Simulation summary

Na2CaSbH (space group P4/mmm) by vdW-DF2 -> E$_{f}$ -0.65 eV/atom
SrMgAg2Ga (space group Imm2) by r2SCAN meta-GGA -> strontium 4d density of states at the Fermi energy per eV per strontium atom 0.71, silver 4d density of states at the Fermi energy per eV per silver atom 0.052, gallium 4s density of states at the Fermi energy per eV per gallium atom 0.051, gallium 4p density of states at the Fermi energy per eV per gallium atom 0.97
ScHfFeCo (space group F$\bar{4}$3m) by r2SCAN meta-GGA (remark: metallic, and in good metals electrons carry most of the heat) -> K/μ 1.62, longitudinal sound velocity 4.97 km s⁻¹, shear sound velocity 2.89 km s⁻¹, v$_{m}$ 3.21 km s⁻¹, Debye temperature (Θ$_{D}$) 384 K, minimum phonon thermal conductivity 0.97 W/(m·K)
Cu2Zn3 (space group P-3m1) by optB88-vdW -> D(E) averaged from about 0.2 eV below to about 0.2 eV above E$_{F}$ 0.341 states/eV per atom
WMg$_{6}$ (space group Fm$\bar{3}$m) by HSE06 hybrid DFT -> E$_{f}$ 0.36 eV/atom
Cd6STe5 (space group P3m1) by r2SCAN meta-GGA -> E$_{f}$ -0.57 eV/atom
Sc$_{6}$O$_{5}$ (space group C2/m) by r2SCAN meta-GGA -> ρ$_{calc}$ 4.37 g/cc, signed distance to the hull of all other phases (positive above) 72 meV atom⁻¹, cohesive energy E$_{c}$ 6.34 eV/atom, electronic DOS g(E$_{F}$) 0.47 per eV per atom
CeEuCo$_{2}$Ge$_{2}$C (space group Cm) by r2SCAN meta-GGA -> cell volume per atom 17.4 Å³ per atom
TaV$_{4}$W (space group F$\bar{4}$3m) by r2SCAN meta-GGA -> electron-phonon resistivity at 300 K 12.0 μΩ-cm
AgZnGaTe$_{3}$ (space group Cm) by r²SCAN+rVV10 -> c$_{v}$ at 298 K 0.231 J g⁻¹ K⁻¹
Zr2TiO6 (space group Pbcn), (110) surface by r2SCAN meta-GGA -> surface ionisation energy 6.76 eV
orthorhombic YF$_{3}$(101)/trigonal La$_{2}$O$_{3}$(0001) interface by r²SCAN+rVV10 -> W$_{sep}$ 1.25 J/m², minimum distance across the interface d$_{min}$ 2.14 angstrom, interfacial dipole energy 0.80 eV